Computed values

* monoclinic YAlMoO₆ [P2₁]: PBE volume of the conventional unit cell 284.2 Å³, number of atoms in the cell 18